Simulation summary

Ir5Ag in P4/mmm by MACE-MPA-0 (machine-learned potential) → ΔHf 0.14 eV atom⁻¹
CoNi4Ga5 intermetallic in P4/mmm by DFT (r2SCAN) → ΔHf -0.33 eV atom⁻¹
Rb2CePuS4 in P2/m by r²SCAN+rVV10 → ΔHf -2.04 eV atom⁻¹
CaGeTe2 in R-3m by DFT-PBEsol → ΔHf -0.81 eV atom⁻¹